Computed values

* alpha′-AlH3, neutral H monovacancy (site 4 of 4), 72 atoms per supercell: DFT (PBEsol) cell spin magnetic moment 1 μ_B, maximum local spin moment 0.034 μ_B
* Ge, free carriers (electrons): HSE06 + SOC maximum S²σ/τ at 300 K for abs(S) ≥ 100 μV/K 14 ×10¹⁰ W/(m K² s), maximum S²σ/τ at 600 K for abs(S) ≥ 100 μV/K 45 ×10¹⁰ W/(m K² s), maximum S²σ/τ at 900 K for abs(S) ≥ 100 μV/K 120 ×10¹⁰ W/(m K² s)
* InHg6Na (No. 65): DFT (r2SCAN) real part of the dielectric function at 633 nm -5.0, absorptive part ε_2 of the complex permittivity for 633 nm light 21
* Ir2VNb5 (No. 115): DFT (r2SCAN) bare intraband plasma frequency ħω_p 4.00 eV, smallest eigenvalue of the unscreened plasma frequency tensor 3.88 eV, lowest plasmon energy 16.29 eV, −Re(ε)/Im(ε) at a wavelength of 633 nm 0.08, α_s (opaque sample) 34 %, visible transmittance T_vis at a film thickness of 10 nm 11 %